## Li1 O5 V2 in Pmn2_1, No. 31
r2SCAN+U results
energy above hull: 52 meV/atom
density: 3.32 g/cm³